Calculated properties

BaNb8O14 (Pbam), neutral O vacancy, site 4h at 0.23 0.68 0.5, O-rich by r²SCAN → formation energy 5.08 eV
HfTa$_4$Fe$_5$ (No. 123) by r²SCAN → volume scaling exponent of the magnetic moment 2.71, bulk modulus 194 GPa
GdTiO$_3$ (No. 62) by r²SCAN+U → mean coefficient of linear thermal expansion at 100 K 3.7 ppm/°C, mean coefficient of linear thermal expansion at 200 K 7.2 ppm/°C, mean coefficient of linear thermal expansion at 300 K 8.8 ppm/°C, mean coefficient of linear thermal expansion at 400 K 9.6 ppm/°C, mean coefficient of linear thermal expansion at 500 K 10.0 ppm/°C, mean coefficient of linear thermal expansion at 700 K 10.3 ppm/°C
Y$_4$MgCu (No. 216) by r²SCAN → density of states at the Fermi energy 1.03 per eV per atom